First-principles data

With r²SCAN + spin-orbit coupling, we obtain for p-type conduction in bismuth magnesium telluride (Bi₂MgTe₄) [R3̄m] (remark: The undoped crystal's own electrons and holes change the coefficient by 10 μV/K or more up to 10¹⁸ per cm³ at 300 K, up to 10¹⁹ at 600 K and up to 10²⁰ at 900 K, and the second set's often at heavier doping and lower temperature too. Those values, of which some even have their sign reversed, hang on the gap, and on giving electrons and holes the same relaxation time. r2SCAN usually makes a gap too narrow. HSE06 gives these bands a gap of 0.16 eV) a Seebeck coefficient at 300 K (doping 1e+18 per cm³) of 191 μV/K, a Seebeck coefficient at 300 K (doping 1e+19 per cm³) of 154 μV/K, a Seebeck coefficient at 300 K (doping 1e+20 per cm³) of 82 μV/K and a Seebeck coefficient at 300 K (doping 1e+21 per cm³) of 52 μV/K.
With HSE06 + spin-orbit coupling, we obtain for electrons as charge carriers in yttrium aluminum oxide (Y₄Al₄O₁₁) [Pm] a Seebeck coefficient at 300 K (doping 1e+18 per cm³) of -603 μV/K, a Seebeck coefficient at 300 K (doping 1e+19 per cm³) of -405 μV/K, a Seebeck coefficient at 300 K (doping 1e+20 per cm³) of -214 μV/K and a Seebeck coefficient at 300 K (doping 1e+21 per cm³) of -62 μV/K.
With r²SCAN + spin-orbit coupling, we obtain for holes in Ag2MgSiS4 [I-42m] a Seebeck coefficient at 300 K (doping 1e+18 per cm³) of 621 μV/K, a Seebeck coefficient at 300 K (doping 1e+19 per cm³) of 423 μV/K, a Seebeck coefficient at 300 K (doping 1e+20 per cm³) of 229 μV/K and a Seebeck coefficient at 300 K (doping 1e+21 per cm³) of 94 μV/K.
With HSE06 + spin-orbit coupling, we obtain for p-type conduction in tritin tetroxide [P2₁/c] a Seebeck coefficient at 300 K (doping 1e+18 per cm³) of 664 μV/K, a Seebeck coefficient at 300 K (doping 1e+19 per cm³) of 466 μV/K, a Seebeck coefficient at 300 K (doping 1e+20 per cm³) of 269 μV/K and a Seebeck coefficient at 300 K (doping 1e+21 per cm³) of 90 μV/K.
With r²SCAN + spin-orbit coupling, we obtain for holes in two-layer pseudowollastonite (CaSiO3) [C2/c] a Seebeck coefficient at 300 K (doping 1e+18 per cm³) of 711 μV/K, a Seebeck coefficient at 300 K (doping 1e+19 per cm³) of 513 μV/K, a Seebeck coefficient at 300 K (doping 1e+20 per cm³) of 316 μV/K and a Seebeck coefficient at 300 K (doping 1e+21 per cm³) of 133 μV/K.
With r²SCAN + spin-orbit coupling, we obtain for electrons as charge carriers in platinum disulfide [R3̄m] (remark: The undoped crystal's own electrons and holes change the coefficient by 10 μV/K or more up to 10¹⁸ per cm³ at 900 K, and the second set's often at heavier doping and lower temperature too. Those values hang on the gap, and on giving electrons and holes the same relaxation time. r2SCAN usually makes a gap too narrow. HSE06 gives these bands a gap of 1.55 eV) a Seebeck coefficient at 300 K (doping 1e+18 per cm³) of -626 μV/K, a Seebeck coefficient at 300 K (doping 1e+19 per cm³) of -428 μV/K, a Seebeck coefficient at 300 K (doping 1e+20 per cm³) of -236 μV/K and a Seebeck coefficient at 300 K (doping 1e+21 per cm³) of -85 μV/K.
Calculations on holes in CaBi6V4O20 [P-1] with r²SCAN + spin-orbit coupling yield a Seebeck coefficient at 300 K (doping 1e+18 per cm³) of 680 μV/K, a Seebeck coefficient at 300 K (doping 1e+19 per cm³) of 482 μV/K, a Seebeck coefficient at 300 K (doping 1e+20 per cm³) of 285 μV/K and a Seebeck coefficient at 300 K (doping 1e+21 per cm³) of 87 μV/K.
Calculations on p-type conduction in C₁₀H₈AgN₃O₂ [P2/c] with HSE06 + spin-orbit coupling yield a Seebeck coefficient at 300 K (doping 1e+18 per cm³) of 677 μV/K, a Seebeck coefficient at 300 K (doping 1e+19 per cm³) of 479 μV/K, a Seebeck coefficient at 300 K (doping 1e+20 per cm³) of 282 μV/K and a Seebeck coefficient at 300 K (doping 1e+21 per cm³) of 99 μV/K.